Calculated properties

Formula  Symmetry  Case  Functional  Remark  Result
super-Cmcm InSb  -  uniaxially strained by +2.4% along [100]  HSE12s  -  electronic DOS in a window of about ±0.4 eV centered on the Fermi energy 0.329 states/eV per atom; E_strained − E_unstrained 5.463 meV/atom; uniaxial stress (+ tensile, − compressive) 2.472 GPa
3C-SiC  -  B–B defect pair (BC–BSi)  r2SCAN  -  lowest energy found relative to the nearest-neighbour configuration for defects 3.61 Å apart in charge state -2 -0.11 eV
HfTi4W5  P4/mmm  -  r²SCAN+D3(BJ)+SOC  -  atomic volume 16.1 Å³ per atom
Sr₂RhPd₃Sn₄  P-4m2  -  r2SCAN  -  free-carrier plasma energy without interband screening 4.66 eV; minimum unscreened plasma energy over polarizations 3.16 eV; ħω of the lowest plasmon 12.06 eV; −ε1/ε2 at 633 nm 0.92; solar absorptance αs (opaque) 35 %; luminous transmittance of a 10 nm thick film 42 %
Cu₂HgGeTeSe₃  Cm  at T = 300 K  r²SCAN+rVV10  -  third- to second-order force ratio F3/F2 in percent at classical thermal displacements 23; four-phonon scattering as a percentage of all scattering of heat-carrying phonons 24; percentage of lattice thermal conductivity from wave-like tunnelling 6
MgSiO₃ orthopyroxene  -  -  r2SCAN  -  root-mean-square displacement of Mg along one axis at 298 K 0.074 angstrom; root-mean-square displacement of Si along one axis at 298 K 0.059 angstrom; root-mean-square displacement of O along one axis at 298 K 0.074 angstrom
RuCo₂Pt₄Ni  P2/m  -  PET-OMat-S (machine-learned potential)  -  bulk modulus 196 GPa
CoCd₂O₃  Cc  -  HSE06  not the ground state; doubtful  calculated band gap Eg 0.38 eV
LiAgBeSiTe₄  I-4  -  DD-RSH-CAM with spin-orbit coupling  -  calculated band gap Eg 1.17 eV
YScSe₃  R3  at T = 600 K  r²SCAN+rVV10  -  median heat-carrier MFP 26 nm; median group velocity vg of the heat carriers 2.4 km/s; τ_median of heat-conducting phonons 9.3 ps
RhSnAs  P2₁/c  -  r2SCAN  -  reflectance at 450 nm 51 %; reflectance at 550 nm 47 %; reflectance at 633 nm 44 %; reflectance at 650 nm 44 %
Mo₃SCl₇  P3m1  -  r²SCAN+U+rVV10  -  electron effective mass for density of states calculations 3.8 m_0; effective DOS Nc (T = 300 K) 1.8e+20 cm^-3; separation between the lowest conduction band and the next one of the same spin 0.17 eV; spin splitting between the conduction band edges 0.02 eV; effective hole mass 1.9 m_0; hole density-of-states effective mass 1.2 m_0
Y3Ag3TiS8  R-3m  holes  HSE06 with spin–orbit coupling  -  thermoelectric power (TEP) at 300 K with doping of 1e+18 per cubic centimetre 618 μV K⁻¹; thermoelectric power (TEP) at 300 K with doping of 1e+19 per cubic centimetre 420 μV K⁻¹; thermoelectric power (TEP) at 300 K with doping of 1e+20 per cubic centimetre 224 μV K⁻¹; thermoelectric power (TEP) at 300 K with doping of 1e+21 per cubic centimetre 51 μV K⁻¹
VAs  Cmcm  -  r2SCAN  -  fraction of the positive contribution to thermal expansion canceled by modes with negative Grüneisen parameters at 300 K (r2SCAN) 0.00 %; direction-averaged CLTE at 300 K (full QHA with r2SCAN) 11.5 10⁻⁶/K; tensile modulus × squared mean CLTE (300 K, r2SCAN) 23.0 J/(m³ K²)
a-O₀.₆₆₆₇Zr₀.₃₃₃₃  -  O monovacancy (VO)  HSE06  this method failed its lab check; a learned potential made the glass  σ[ε(+2/+1)] over sites, level referenced to the VBM 0.17 eV; σ[ε(-1/-2)] over sites, level referenced to the VBM 0.22 eV; σ[ε(+2/0)] over sites, level referenced to the VBM 0.14 eV; σ[ε(+1/-1)] over sites, level referenced to the VBM 0.12 eV
Fm-3m InTe(100) on Aea2 Si₂CN₄(100)  -  -  r²SCAN+rVV10 with HSE06 band edges  this method failed a lab check: a barrier's change between two metals on one substrate  electron Schottky barrier 3.40 eV; hole Schottky barrier 2.37 eV
AgP₁₅  P-1  S atom occupying a P lattice site (SP), Wyckoff position 2i (0.37, 0.55, 0.63)  r²SCAN+rVV10 with HSE06 band edges  further charges may be stable  ε(+/−) − Ev 1.18 eV; Ec − ε(+/−) 0.46 eV
CaBAsO₅  P3₁21  -  LAK  doubtful  directional harmonic mean hole mass ⟨1/mh*⟩⁻¹ 1.472 m_0
MoNiPt₁₄  P4/mmm  -  r2SCAN  -  mean Bader charge on molybdenum atoms 1.33 e; mean Bader charge on nickel atoms 0.59 e; mean Bader charge on platinum atoms -0.14 e
In₅Ga₂Sn₂  C2/m  -  r2SCAN  -  elastic stiffness C46 -6.2 GPa
Zn₂Pb₂AsP₂Sb  P1  -  HSE06  doubtful  calculated smallest direct gap 0.227 eV
Ta2VMn3  P4/mmm  -  r2SCAN  -  Ta-5d N(EF) per eV per Ta atom 0.12; V-3d N(EF) per eV per V atom 0.20; Mn-3d N(EF) per eV per Mn atom 0.21
tetragonal SrSnO₃  I4/mcm  small hole polaron  r2SCAN  -  E_trap 0.48 eV; energy level above the valence band maximum 1.52 eV; lattice distortion energy 1.04 eV
NaSi  C2/c  -  HSE06 with spin–orbit coupling  -  undoped Seebeck coefficient at 900 K in the density-of-states scattering model -494 μV K⁻¹